Simulation summary

CoIn$_{2}$Sc$_{3}$ (space group P4/mmm, #123) by PBEsol+DMFT => electronic heat capacity coefficient 17.388 mJ/(mol K²)
CoIrRu (space group P3m1, #156), at 8 GPa by PBEsol+DMFT => electronic heat capacity coefficient 17.709 mJ/(mol K²)
AuCa$_{2}$In$_{7}$ (space group P-4m2, #115) by r²SCAN => distance to the convex hull 93 meV/atom, cohesive energy per atom 2.79 eV atom⁻¹, DOS at the Fermi level 0.20 per eV per atom, bare Sommerfeld coefficient 4.8 mJ/(mol K²), ρ 6.72 g/cm³, ΔE$_{f}$ with SOC -0.362 eV atom⁻¹
CoCu$_{8}$ (space group I4/mmm, #139) by PBEsol+DMFT => electronic heat capacity coefficient 49.815 mJ/(mol K²)
Y2Fe3 (space group Cmce) by r²SCAN => distance to the convex hull 110 meV/atom, cohesive energy per atom 4.35 eV atom⁻¹, DOS at the Fermi level 0.72 per eV per atom, bare Sommerfeld coefficient 8.50 mJ/(mol K²), ρ 6.02 g/cm³
amorphous Ge33Se67 by r2SCAN+rVV10 (remark: a learned potential made the glass) => vibrational contribution to the entropy at 300 K 4.77 k_B per atom, energy of zero-point motion 28.7 meV/atom
CuAl with 2 of 10 Cu atoms replaced by Pt and 4 of 10 Al atoms by Pb by r²SCAN (remark: it fails the test of stability) => excess volume relative to the pure elements 0.62 %, enthalpy of formation -0.1774 eV/atom, energy above the convex hull of competing phases 0.2104 eV/atom
TlEu2Br6 (space group P-31m) by r2SCAN+rVV10 => distance to the convex hull 16 meV/atom, cohesive energy per atom 3.64 eV atom⁻¹, DOS at the Fermi level 0.96 per eV per atom, bare Sommerfeld coefficient 20.34 mJ/(mol K²), ρ 4.88 g/cm³, ΔE$_{f}$ with SOC -1.856 eV atom⁻¹
NiRhTa$_{2}$ (space group I4/mmm, #139) by r²SCAN => distance to the convex hull 94 meV/atom, cohesive energy per atom 6.82 eV atom⁻¹, DOS at the Fermi level 0.70 per eV per atom, bare Sommerfeld coefficient 6.60 mJ/(mol K²), ρ 14.64 g/cm³, ΔE$_{f}$ with SOC -0.317 eV atom⁻¹
GaNi$_{4}$SbZr$_{2}$ (space group P-3m1, #164) by PBEsol+DMFT => electronic heat capacity coefficient 12.176 mJ/(mol K²)
AuLa$_{2}$PdRh (space group P2$_{1}$/m, #11) by r²SCAN => distance to the convex hull 103 meV/atom, cohesive energy per atom 4.92 eV atom⁻¹, DOS at the Fermi level 0.71 per eV per atom, bare Sommerfeld coefficient 8.35 mJ/(mol K²), ρ 9.26 g/cm³, ΔE$_{f}$ with SOC -0.760 eV atom⁻¹
a-W$_{0.36}$Nb$_{0.31}$Ta$_{0.28}$Pb$_{0.05}$O$_{2.6}$ by r2SCAN+rVV10 (remark: a learned potential made the glass; the cells have voids) => vibrational contribution to the entropy at 300 K 2.56 k_B per atom, energy of zero-point motion 72.3 meV/atom
perovskite bismuth indate (BiInO3) (space group Pna2$_{1}$, #33) by r²SCAN => heat capacity C$_{v}$ at 50 K 24.5 J/(mol K), heat capacity C$_{v}$ at 100 K 52.5 J/(mol K), heat capacity C$_{v}$ at 200 K 88.0 J/(mol K), heat capacity C$_{v}$ at 298 K 104.5 J/(mol K), heat capacity C$_{v}$ at 600 K 119.0 J/(mol K), heat capacity C$_{v}$ at 1000 K 122.5 J/(mol K)
Al$_{6}$AuSi$_{4}$Sr$_{2}$ (space group R-3m, #166) by r²SCAN => distance to the convex hull 0.0 meV/atom, cohesive energy per atom 4.02 eV atom⁻¹, DOS at the Fermi level 0.13 per eV per atom, bare Sommerfeld coefficient 4.2 mJ/(mol K²), ρ 3.83 g/cm³, ΔE$_{f}$ with SOC -0.401 eV atom⁻¹
Al$_{6}$AuLa$_{2}$Pt (space group P4mm, #99) by r²SCAN => distance to the convex hull 0.0 meV/atom, cohesive energy per atom 4.68 eV atom⁻¹, DOS at the Fermi level 0.40 per eV per atom, bare Sommerfeld coefficient 9.5 mJ/(mol K²), ρ 6.69 g/cm³, ΔE$_{f}$ with SOC -0.832 eV atom⁻¹
Ga2Te2Se (space group Cc) by r2SCAN+rVV10 => S$_{vib}$(50 K) 35.5 J/(mol K), S$_{vib}$(100 K) 85.0 J/(mol K), S$_{vib}$(200 K) 156.0 J/(mol K), S$_{vib}$(298 K) 202.5 J/(mol K), S$_{vib}$(600 K) 287.5 J/(mol K), S$_{vib}$(1000 K) 351.0 J/(mol K)
BaIrLa$_{2}$O$_{8}$ (space group P2/m, #10) by r²SCAN => heat capacity C$_{v}$ at 50 K 52 J/(mol K), heat capacity C$_{v}$ at 100 K 118 J/(mol K), heat capacity C$_{v}$ at 200 K 202 J/(mol K), heat capacity C$_{v}$ at 298 K 241 J/(mol K), heat capacity C$_{v}$ at 600 K 282 J/(mol K), heat capacity C$_{v}$ at 1000 K 293 J/(mol K)
PbSn2S3 (space group P-3m1) by GGA-PBEsol => absolute entropy at 298.15 K 258.84 J/(mol K)
SnICl (space group Pnma) by r2SCAN+rVV10 => S$_{vib}$(50 K) 31.2 J/(mol K), S$_{vib}$(100 K) 67.5 J/(mol K), S$_{vib}$(200 K) 114.0 J/(mol K), S$_{vib}$(298 K) 142.8 J/(mol K), S$_{vib}$(600 K) 194.4 J/(mol K), S$_{vib}$(1000 K) 232.5 J/(mol K)
AlCCrTi (space group P-6m2, #187) by PBEsol+DMFT => electronic heat capacity coefficient 8.912 mJ/(mol K²)
AuPS$_{4}$ (space group P-1, #2) by r2SCAN+rVV10 => heat capacity C$_{v}$ at 50 K 40.8 J/(mol K), heat capacity C$_{v}$ at 100 K 71.4 J/(mol K), heat capacity C$_{v}$ at 200 K 109.2 J/(mol K), heat capacity C$_{v}$ at 298 K 127.2 J/(mol K), heat capacity C$_{v}$ at 600 K 142.8 J/(mol K), heat capacity C$_{v}$ at 1000 K 147.0 J/(mol K)
NbTaTl$_{2}$Zn$_{4}$ (space group P4/mmm, #123), 1 + 1 superlattice by PBEsol+DMFT => electronic heat capacity coefficient 5.688 mJ/(mol K²)
AlMn$_{2}$Si (space group Pmmm, #47) by r²SCAN => distance to the convex hull 51 meV/atom, cohesive energy per atom 3.97 eV atom⁻¹, DOS at the Fermi level 0.38 per eV per atom, bare Sommerfeld coefficient 3.60 mJ/(mol K²), ρ 5.28 g/cm³
β-cobalt(111) (Co), 14.0 Å film by PBEsol+DMFT => electronic heat capacity coefficient 12.73 mJ/(mol K²)